First-principles data

LDA predicts that KSbF6 in Fm-3m has an atomic volume of 21.1 Å3/atom.
r2SCAN+rVV10 gives Cs2Pb2Br5F in Amm2 a formation energy relative to the convex hull of 40 meV atom⁻¹, an atomisation energy per atom of 3.29 eV atom⁻¹, a mass per unit volume of 5.10 g/cm^3 and a SOC-corrected formation energy of -1.624 eV atom⁻¹.
HSE06 predicts that the (10-1) face of Sr2RhSbO6 in P21/c (terminated by 2 O over O, from the bulk band edges) has a surface ionization potential of 5.92 eV.
r2SCAN gives Sc2CoGe2 in C2/m a N(EF) of 0.57 per eV per atom.
r2SCAN+rVV10 with HSE06 band edges gives Co_Nb in Au3NbTe4 in P-43m (in the growth that favours it most) a formation energy for EF in the middle of the band gap of 1.60 eV.
r2SCAN gives La2Ni3Ga6 in P-62m a plasma frequency ωp of 3.46 eV, an rms Fermi velocity ⟨v_F²⟩^(1/2) of 4.13 ×10⁵ m/s, a product of electrical resistivity ρ and carrier mean free path λ of 17.7 ×10⁻¹⁶ Ω m², a smallest intraband plasma frequency of 2.90 eV, a maximum plasma frequency of 4.38 eV and a resistivity–mean free path product along the best axis of 10.2 ×10⁻¹⁶ Ω m².
r2SCAN+rVV10 with HSE06 band edges predicts that a Cu3Au(110)/B6As(10-11) Schottky contact (remark: this method failed a lab check: a barrier's change between two metals on one substrate) has an n-type Schottky barrier height of 1.77 eV and a p-type Schottky barrier height of 1.62 eV.
r2SCAN+DMFT at 600 K with a fixed double counting, paramagnetic gives MgFeRuSi in F-43m (double counting: fixed, bands: r2scan, kelvin: 600) a DMFT gap in the paramagnetic phase of 0.0 eV, a largest screened local moment along one axis from paramagnetic DMFT of 0.83 Bohr magnetons and a largest DMFT instantaneous on-site magnetic moment (z component) of 1.80 Bohr magnetons.
r2SCAN predicts that Mg2Ni9O13 in Cm has an enthalpy of formation of -1.38 eV atom⁻¹.
r2SCAN with spin–orbit coupling gives LaSbO2Se in Cmcm a valence-band spin splitting of 0.00 meV, a spin-splitting parameter α of the valence band of 0.00 eV Å, a conduction-band spin splitting of 0.00 meV and a spin-splitting parameter α of the conduction band of 0.00 eV Å.
r2SCAN predicts that La8ScIn2 in Immm has a d ln M/d ln V of 3.11 and a bulk modulus under hydrostatic loading of 34.5 GPa.
r2SCAN predicts that Y3Ni3Ga8 in C2/m has a σ_abs/V for a small spherical nanoparticle in water at λ = 400–700 nm of 14 μm²/μm³ and a σ_abs/V for a small spherical nanoparticle in water at λ = 700–1350 nm of 4.3 μm²/μm³.
r2SCAN predicts that Y2CuZn16 in R3m has an unscreened Drude plasma energy of 4.09 eV, a lowest plasmon energy of 12.70 eV, a solar-weighted absorptance of an optically thick sample of 35 %, a daylight transmittance of a 10 nm film of 18 %, a hyperbolic spectral bandwidth Δ(ħω) of 0.00 eV and an average interband ε₂ between 800 and 2500 nm of 48.
HSE06 with spin–orbit coupling predicts that holes in ThGeS in I4/mmm has a thermopower at 300 K for a doping level of 1e+18 cm⁻³ of 34 μV K⁻¹, a thermopower at 300 K for a doping level of 1e+19 cm⁻³ of 34 μV K⁻¹ and a thermopower at 300 K for a doping level of 1e+20 cm⁻³ of 30 μV K⁻¹.
r2SCAN predicts that Mg4NiAg2 in R-3m has an atomic volume of 18.5 Å3/atom.
r2SCAN predicts that CaB2C2 in I4/mcm has a magnetization M of 0.00 Bohr magnetons per atom.
r2SCAN+rVV10 and r2SCAN gives SeS in C2 (remark: signs depend on the cell's orientation) a piezoelectric coefficient d14 of -12.9 pC/N, a piezoelectric coefficient d16 of -2.9 pC/N, a piezoelectric coefficient d21 of 1.1 pC/N, a piezoelectric coefficient d22 of -1.6 pC/N, a piezoelectric coefficient d23 of -3.6 pC/N and a piezoelectric coefficient d25 of -32.4 pC/N.
r2SCAN+U+rVV10 gives Cs2MoBr5Cl in Fmm2 a Néel point of 7.4 K, a MFA critical temperature Tc of 10 K, a Weiss temperature θW of -14 K, a magnon band width of 3.1 meV, a maximum magnon velocity v_max of 2.6 km/s and a minimum spin-wave velocity of 1.3 km/s.
PBEsol predicts that Hf3Cu4Si2 in P-62m has a density of states within about 0.4 eV of the Fermi energy of 0.341 states/eV per atom.
r2SCAN gives MgGeB2O6 in C2/c (at 600 K) a lattice thermal conductivity κL in the a direction of 7.3 W/mK, a phonon thermal conductivity along b of 5.8 W/mK and a lattice part of the thermal conductivity along c of 6.8 W/mK.
HSE06 predicts that Li_i-V_Si in diamond cubic Si (remark: the atom fills the vacancy; the host may rearrange around v_Si(-2)) has a complex binding energy for n-type limit, EF = Ec (positive = bound) of 1.51 eV.
vdW-DF-cx gives W2IrPt in P4/mmm an enthalpy of formation of -0.25 eV atom⁻¹.
r2SCAN+U+rVV10 gives Al2TiCl8 in C2/c a constant-volume specific heat (Cv, 298 K) of 0.634 kJ/(kg K).
r2SCAN+U gives MnSc2SnO6 in R3 a spontaneous polarization of 96.6 μC cm⁻², a ferroelectric switching barrier (upper bound) of 203 meV atom⁻¹, an upper bound on the polar well depth of 60.2 meV atom⁻¹, an upper bound on the ideal switching field of 103 MV/cm and an E_nonpolar − E_polar of 60.2 meV atom⁻¹.
r2SCAN+rVV10 gives Ba4NBr3 in Pmn21 an average net Bader charge per Ba atom of 1.22 e, an average net Bader charge per N atom of -1.89 e and an average net Bader charge per Br atom of -0.86 e.
HISS gives Ni4SeTe3 in R3m (remark: doubtful: it relaxed to a cell whose proportions differ from the given one's by over 8%) a density of states within about 0.2 eV of the Fermi energy of 0.425 states/eV per atom.
r2SCAN gives Pd3Be in Cmcm a CIE L* of 83, an a* value of -1, a yellowness (b*) of 3 and a chroma C* of 3.
r2SCAN gives the (100) face of ferroelectric perovskite CdTiO3 in Pna21 an E_surf of 1.03 J m⁻².
r2SCAN with HSE06 band edges predicts that ScAlTeO6 in P-31c (remark: only lower bounds) has a p-type Fermi-level pinning energy relative to the valence band maximum of 1.55 eV and an n-type Fermi-level limit below the conduction band edge of 1.39 eV.
r2SCAN gives Sr2PH in P21/c a hole eff. mass (14° from [10−1]) of 0.51 m_e, a hole effective mass along b of 0.84 m_e and a hole eff. mass (15° from [101]) of 4.3 m_e.
CHGNet 0.3.0 (machine-learned potential) predicts that AlVO4 in F-43m (+1% biaxial strain in the (001) plane) has an atomic volume of 21.8 Å3/atom.
DD-r2SCANH with spin-orbit coupling gives BaCaMgWN4 in P21/c a difference between the lowest direct and fundamental band gaps (E_dir − Eg) in DD-r2SCANH of 0.08 eV.